Simulation summary

[r2SCAN+U and HSE06] KCr(SO4)2 (P-3, no. 147): static dielectric constant ε0 = 6.5